| Compound | Space group | Theory | Mean atomic volume [Å3/atom] |
|---|---|---|---|
| Ga5P4Bi | R3m | r2SCAN+SOC | 22.3 |